Simulation summary

With PBEsol+DMFT, we obtain for rutile VO2 (P42/mnm) a maximum dynamically screened moment of a d shell in the paramagnetic state of 0.647 μB, a max. instantaneous d moment of 1.572 μB and a m*/m_band of 2.012.
Calculations on BaPt2CuGa4 (R-3m) with r²SCAN yield an EFG tensor eigenvalue V_zz for Ba of -1.02 ×10²¹ V/m², a (V_xx − V_yy)/V_zz at the Ba site of 0.00, a magnitude of the Ba quadrupole coupling constant of 5.84 MHz, a highest NQR transition frequency for Ba of 2.92 MHz, an EFG tensor eigenvalue V_zz for Cu of -0.59 ×10²¹ V/m² and a (V_xx − V_yy)/V_zz at the Cu site of 0.00.
With r2SCAN with HSE06 band edges, we obtain for Sb on the Sn site (SbSn) in Zn2Sn2AsP3 (C2, no. 5) a (+/0) defect level above the top of the valence band of 1.10 eV and a donor ionization energy (+/0) of 0.29 eV.
Calculations on a rubidium auride (110) [Pm-3m]/alumina(0001) [R-3c] heterostructure with r2SCAN+rVV10 with HSE06 band edges yield a valence band discontinuity ΔE_v (positive if higher in RbAu) of 3.67 eV and a conduction band discontinuity ΔE_c (positive if higher in RbAu) of -4.34 eV.